Calculated properties

| Compound | Space group | Functional | Total spin moment [μB per formula unit] |
|---|---|---|---|
| Ca3BiS3I3 | #166 | r2SCAN+rVV10 | 0.00 |
| 1T-niobium(IV) sulfide | #164 | DFT-r2SCAN | 0.00 |